DFT results

Calculations on U(PO4)F (Pnma) with r2SCAN+U shifted to the HSE06 gap yield a refractive index at long wavelengths of 1.75, an electronic permittivity of 3.05, a refractive index at 589 nm of 1.77, a birefringence at long wavelengths of 0.041, a birefringence at 589 nm of 0.044 and a Abbe number of 38.
With r2SCAN with HSE06 band edges, we obtain for a Ni vacancy defect (VNi) in half-Heusler ScNiBi (F-43m, cubic) (at the chemical potential limit most favorable to the defect) a formation energy with Fermi level in mid gap of 0.37 eV.